* P4/mmm CoPt(101) on P21/c La2SiO5(010): r²SCAN+rVV10 (remark: this method failed a lab check: work of separation) work of separation 1.14 J/m²
* P63mc CdSe(10-10) on P63/mmc MoS2(0001): r²SCAN+rVV10 work of separation 0.255 J/m², shortest distance across 3.32 Å, interface dipole 0.0967 eV
* LaPt2 (111) on NiTe2 (0001): r²SCAN+rVV10 work of separation 1.74 J/m², shortest distance across 2.60 Å, contact potential -1.59 eV
* I4/mmm In(101) on Fm-3m Co2MnSi(111): r²SCAN+rVV10 work of separation 2.83 J/m², shortest distance across 2.52 Å, contact potential -0.00986 eV
* CeO2 (111) on MgSe (100): r²SCAN+rVV10 work of separation 0.530 J/m², shortest distance across 2.11 Å, interface dipole -0.627 eV
* La2O2S (01-11) on BaSrTi2O6 (110) [perovskite (100)]: r²SCAN+rVV10 work of separation 1.32 J/m², shortest distance across 1.87 Å, interface dipole -0.43 eV
* I-42m Cu2ZnGeSe4(101) on R-3 MgPSe3(0001): r²SCAN+rVV10 work of separation 0.20 J/m², shortest distance across 3.38 Å, interface dipole 0.08 eV
* ZnSnP2 (110) on La2TiO5 (001): r²SCAN+rVV10 work of separation 1.24 J/m², shortest distance across 1.96 Å, interface dipole 2.15 eV
* Cu3Al (100) on trigonal La2O3 (0001): r²SCAN+rVV10 (remark: this method failed a lab check: work of separation) work of separation 1.08 J/m²
* NiAl(110) on LaB6(111) (calcium hexaboride structure): r²SCAN+rVV10 work of separation 1.76 J/m², work of adhesion (at most twice the metal's surface energy) 1.76 J/m², contact angle 97 degrees, spacing 1.85 Å
* AlN (10-10) on MgF2 (110): r²SCAN+rVV10 work of separation 1.60 J/m², shortest distance across 1.79 Å, interface dipole -0.45 eV
* Ta2C (10-10) on VNi3 (112): r²SCAN+rVV10 work of separation 5.49 J/m², shortest distance across 2.32 Å, contact potential -0.812 eV
* ferroelectric orthorhombic ZrO2 (210) on ZnO (11-20): r²SCAN+rVV10 work of separation 1.51 J/m², shortest distance across 1.97 Å, interface dipole 0.30 eV
* δ-NbN (100) on Ca3WO6 (010): r²SCAN+rVV10 (remark: this method failed a lab check: work of separation) work of separation 2.02 J/m²
* hexagonal MoS2 (0001) on SiO2 (101) [P41212]: r²SCAN+rVV10 work of separation 0.42 J/m², shortest distance across 1.61 Å, interface dipole -1.94 eV
* Ta(110) on TaN-ended Ta2N(−12−11) (ε-Fe2N structure): r²SCAN+rVV10 work of separation 4.50 J/m², work of adhesion (at most twice the metal's surface energy) 4.50 J/m², contact angle 55.0 degrees, spacing 2.26 Å
* K3P (10-10) on InP (110): r²SCAN+rVV10 work of separation 0.742 J/m², shortest distance across 2.55 Å, interface dipole -1.96 eV
* cubic GeTe (110) on CaCN2 (01-12): r²SCAN+rVV10 work of separation 0.364 J/m², shortest distance across 2.14 Å, interface dipole 0.806 eV
* IrO2 (100) on tetragonal ZrO2 (100): r²SCAN+rVV10 (remark: this method failed a lab check: work of separation) work of separation 2.16 J/m²
* TaN (11-20) [P-6m2] on FeNi3 (111): r²SCAN+rVV10 work of separation 3.85 J/m², shortest distance across 1.93 Å, contact potential -0.52 eV
* Pd4Se (001) on NiSi (001): r²SCAN+rVV10 work of separation 4.33 J/m², shortest distance across 2.31 Å, contact potential 0.208 eV
* AlAs (110) on MnTiO3 (01-12): r²SCAN+rVV10 work of separation 1.07 J/m², shortest distance across 1.75 Å, interface dipole 1.32 eV
* BaCu2Se2 (001) on Ba3P14 (10-1): r²SCAN+rVV10 work of separation 0.85 J/m², shortest distance across 2.18 Å, interface dipole 0.99 eV
* Ta2Se3 (10-1) on InVO4 (001): r²SCAN+rVV10 (remark: this method failed a lab check: work of separation) work of separation 0.80 J/m²